Compound & Symmetry & Method & Result \\
\hline
TiTaCSn & P3m1, trigonal & SevenNet-l3i5 (machine-learned potential) & unit cell volume 147.6 Å³; number of atoms in the cell 8 \\
SrCaY2Sc4Si4S4 & P21/m & r²SCAN & unit cell volume 654.7 Å³; number of formula units Z 2 \\
aluminum diboride & P6/mmm, hexagonal & r²SCAN & unit cell volume 25.35 Å³; number of atoms in the cell 3 \\
La$_2$VMoN$_4$ & P$\bar{6}$m2, hexagonal & GGA-PBEsol & unit cell volume 96.76 Å³; number of atoms in the cell 8 \\
Mo$_3$Mn$_3$B$_4$ & Pm, monoclinic & GGA-PBE & unit cell volume (10 atoms) 101.8 Å³; volume per atom 10.18 Å³ \\
Nb$_4$W$_5$Mo & P4/mmm, tetragonal & PET-OMat-S (machine-learned potential) & unit cell volume (10 atoms) 168.8 Å³; volume per atom 16.88 Å³ \\
CeAm$_2$O$_6$ & P$\bar{3}$m1, trigonal & r²SCAN & unit cell volume 118.2 Å³; number of atoms in the cell 9 \\
scandium aluminate & Pm$\bar{3}$m, cubic & SevenNet-l3i5 (machine-learned potential) & unit cell volume 48.54 Å³; number of atoms in the cell 5 \\
GaAlP$_2$ & P$\bar{4}$m2, tetragonal & PBE+D3(BJ) & unit cell volume (4 atoms) 81.33 Å³; volume per atom 20.33 Å³ \\
Pt2SnSiS2 & P21 & AM05 & unit cell volume 211.9 Å³; number of atoms in the cell 12 \\
face-centered cubic aluminum & - & GGA-PBEsol & unit cell volume 64.73 Å³; number of atoms in the cell 4 \\
Hf5ZrCo2 & Cm & HSE12s & unit cell volume 314.7 Å³; number of formula units Z 2; volume per atom 19.67 Å³ \\
ZrTaSiSn & P3m1 & PET-MAD-S 1.6 (machine-learned potential) & unit cell volume (16 atoms) 327.5 Å³ \\
indium & I4/mmm, tetragonal & r²SCAN & unit cell volume 52.57 Å³; number of atoms in the cell 2 \\
Lu$_5$IrIn$_4$ & P4/mmm, tetragonal & r²SCAN & unit cell volume 236.4 Å³; number of formula units Z 1 \\
Cu7Al & I4/mmm & GGA-PBEsol & unit cell volume 188.3 Å³; number of formula units Z 2; volume per atom 11.77 Å³ \\
Ag$_3$AuSn$_4$ & Cmce, orthorhombic & r²SCAN & unit cell volume 739.5 Å³; number of atoms in the cell 32 \\
Cd$_2$SeS & Cmmm, orthorhombic & r²SCAN+D4 & unit cell volume (16 atoms) 449.4 Å³ \\
calcium nitride & Ia$\bar{3}$, cubic & r²SCAN & unit cell volume 1482 Å³; number of atoms in the cell 80 \\
RbInP & C2/m, monoclinic & r²SCAN+rVV10+SOC & unit cell volume 340.7 Å³; number of formula units Z 4 \\
Zn2Si & Immm & HISS & unit cell volume 91.95 Å³; number of formula units Z 2 \\
Si$_4$Ge$_3$Sn & Cmm2, orthorhombic & GGA-PBEsol & unit cell volume 361.3 Å³; number of atoms in the cell 16 \\
LiAlMo$_4$O$_8$ & Pmc2$_1$, orthorhombic & r²SCAN+U & unit cell volume 325.4 Å³; number of atoms in the cell 28 \\
MnCo$_2$ & Fd$\bar{3}$m, cubic & GGA-PBEsol & unit cell volume 279.1 Å³; number of atoms in the cell 24 \\